compound, space group, theory, result
TlFe2VS4, Cm, r2SCAN+rVV10, volume of the conventional unit cell (Z = 2) 391.0 Å³
LaCr2P2, I4/mmm, r2SCAN meta-GGA, volume of the conventional unit cell 180.9 Å³; number of formula units Z 2; volume per atom 18.09 Å³